Calculated properties

| Compound | Symmetry | Theory | Result |
|---|---|---|---|
| Ge3Sn | R3m | r²SCAN | conventional cell volume (hexagonal axes) 310.7 Å³; number of formula units Z 3 |
| AgGa5S4Se4 | P-42m | HSE06 | conventional cell volume 333.7 Å³; number of atoms in the cell 14; volume per atom 23.84 Å³ |
| Ga2BAs3 | Imm2 | GGA-PBEsol | conventional cell volume (Z = 2) 230.9 Å³; volume per atom 19.24 Å³ |
| intermetallic Pt3AuSn6 | R-3m | r²SCAN | conventional cell volume (hexagonal axes, Z = 3) 668.1 Å³ |